RbFe2V2O8 (P-1) by r2SCAN+U → unit cell volume (13 atoms) 186.2 Å³, volume per atom 14.32 Å³
2H-tantalum disulfide by BEEF-vdW → unit cell volume (Z = 2) 126.3 Å³
BaSeHF (Amm2, orthorhombic) by r2SCAN → unit cell volume (Z = 2) 171.9 Å³
Ba2N2Br (C2/c, monoclinic) by PBEsol → unit cell volume 478.0 Å³, number of atoms in the cell 20
CdBiO3 (R3, rhombohedral) by r2SCAN+D4 → unit cell volume (hexagonal axes) 430.5 Å³, number of atoms in the cell 30
Ag2Sr5O8 (Immm, orthorhombic) by r2SCAN → unit cell volume 485.4 Å³, number of atoms in the cell 30
Na3MgMnO5 (Cm) by r2SCAN → unit cell volume 218.0 Å³, number of formula units Z 2
CuIr2Si (Fm-3m, cubic) by r2SCAN → unit cell volume 203.2 Å³, number of atoms in the cell 16, volume per atom 12.70 Å³